Simulation summary

Task: estimate the EAM (force field) result for Al$_3$CuNi (P3m1, #156).
Answer: unit cell volume (Z = 1) 79.29 Å³

Task: estimate the HSE06 hybrid DFT result for L12 Rh$_3$Ta.
Answer: unit cell volume (4 atoms) 57.00 Å³

Q: What does GGA-PBEsol give for ZnPtZr (P$\bar{6}$2m, #189)?
A: The unit cell volume is 152.7 Å³, the number of formula units Z is 3 and the volume per atom is 16.97 Å³.

Task: estimate the r2SCAN meta-GGA result for Re$_3$Mo$_4$W$_4$Si$_{22}$ (Cm, #8).
Answer: unit cell volume (66 atoms) 875.8 Å³

Q: What does DFT-LDA give for ZnMg$_3$O$_2$S$_2$ (C2, #5)?
A: The unit cell volume is 252.8 Å³ and the number of formula units Z is 2.

Q: What does PET-OMat-S+D3(BJ) (machine-learned potential) give for AlTlPSb (Pmm2, #25)?
A: The unit cell volume (8 atoms) is 225.0 Å³ and the volume per atom is 28.13 Å³.

Q: What does HISS give for Ga$_2$Ni$_2$Sr (Fddd, #70)?
A: The unit cell volume is 744.6 Å³, the number of formula units Z is 8 and the volume per atom is 18.61 Å³.

Task: estimate the GGA-PBEsol result for Ni$_2$FeO$_4$ (Fd$\bar{3}$m, #227) (remark: doubtful).
Answer: unit cell volume 509.8 Å³ and number of atoms in the cell 56

Task: estimate the PBE+U result for Mg$_3$EuCs$_4$F$_{12}$ (R$\bar{3}$m, #166).
Answer: unit cell volume (hexagonal axes, 60 atoms) 1109 Å³

Task: estimate the r²SCAN+rVV10 result for 1T-TiSe$_2$.
Answer: unit cell volume (3 atoms) 66.15 Å³

Task: estimate the r2SCAN meta-GGA result for Pb (I4$_1$/amd, #141).
Answer: unit cell volume (4 atoms) 128.5 Å³

Task: estimate the r2SCAN meta-GGA result for Ag$_3$BaSi (I4mm, #107).
Answer: unit cell volume 231.9 Å³ and number of formula units Z 2

Task: estimate the EAM (force field) result for CoW3 (Fm-3m).
Answer: unit cell volume 243.1 Å³ and number of formula units Z 4

Task: estimate the r²SCAN+rVV10 result for Li4Sr3Sb4 (Immm).
Answer: unit cell volume (22 atoms) 567.6 Å³ and volume per atom 25.80 Å³

Q: What does r2SCAN meta-GGA give for ZnBaNa$_2$ (Fm$\bar{3}$m, #225)?
A: The unit cell volume is 525.4 Å³, the number of atoms in the cell is 16 and the volume per atom is 32.84 Å³.

Task: estimate the GFN1-xTB (tight binding) result for Si$_2$GeSn (Cm, #8).
Answer: unit cell volume 592.6 Å³ and number of atoms in the cell 24

Task: estimate the LAK result for antiperovskite AlTi$_3$C.
Answer: unit cell volume (Z = 1) 74.08 Å³

Q: What does rVV10 give for 1T-TiS$_2$?
A: The unit cell volume is 58.61 Å³ and the number of formula units Z is 1.

Task: estimate the r²SCAN+U result for Mo$_2$CrLiO$_8$ (P2, #3).
Answer: unit cell volume (Z = 1) 128.4 Å³

Q: What does GGA-PBEsol give for CuBGe$_4$N$_4$ (P$\bar{4}$3m, #215) (remark: doubtful: two programs disagree under PBEsol)?
A: The unit cell volume is 268.9 Å³, the number of atoms in the cell is 10 and the volume per atom is 26.89 Å³.

Q: What does SevenNet-0 (machine-learned potential) give for orthorhombic perovskite ScYO$_3$?
A: The unit cell volume is 251.6 Å³ and the number of atoms in the cell is 20.

Task: estimate the r2SCAN meta-GGA result for GaPt$_2$USi (P4/nmm, #129).
Answer: unit cell volume (Z = 2) 179.9 Å³ and volume per atom 17.99 Å³

Task: estimate the r2SCAN meta-GGA result for gray tin (Sn).
Answer: unit cell volume (8 atoms) 281.4 Å³ and volume per atom 35.18 Å³

Task: estimate the r2SCAN meta-GGA result for PuCa$_4$S$_5$ (I4/mmm, #139).
Answer: unit cell volume 462.4 Å³, number of atoms in the cell 20 and volume per atom 23.12 Å³